TlOsH$_{2}$Br$_{8}$ (C2/m, #12) by r2SCAN+rVV10 => energy above hull 19 meV/atom, cohesive energy 2.65 eV/atom, density 5.14 g/cm³, formation energy with spin-orbit coupling -0.344 eV/atom
C$_{16}$H$_{16}$N$_{2}$S$_{2}$ (P-1, #2) by r2SCAN+rVV10 => energy above hull 161 meV/atom, cohesive energy 4.93 eV/atom, density 1.35 g/cm³
Fr$_{2}$TlCrF$_{6}$ (Fm-3m, #225) by r2SCAN+U => energy above hull 0.0 meV/atom, density 6.84 g/cm³, formation energy with spin-orbit coupling -2.854 eV/atom
NaYb$_{2}$TaO$_{6}$ (Pmn2$_{1}$, #31) by r2SCAN => energy above hull 38 meV/atom, cohesive energy 6.16 eV/atom, density 7.95 g/cm³, formation energy with spin-orbit coupling -3.168 eV/atom